Computed values

According to r2SCAN+SOC, Ni$_{2}$FeAl (space group I4/mmm) has a spin-only magnetisation of 1.00 T.

At the r2SCAN+SOC level, CoNi (space group C2/m) shows a spin-only magnetisation of 1.42 T. In experiments on Co0.5Ni0.5 (alloy, Fm-3m), the saturation moment per atom is 1.14 μB.

At the r2SCAN+SOC level, Co$_{3}$Pd$_{4}$ (space group C2/m) shows a spin-only magnetisation of 0.92 T.

According to r2SCAN+SOC, Ta5CrFe4 (space group P4/mmm) has a spin-only magnetisation of 0.26 T.